At the r2SCAN+rVV10 level, Cu₂TcOCl₄ [#12] shows a net moment of 0.00 μB/formula unit.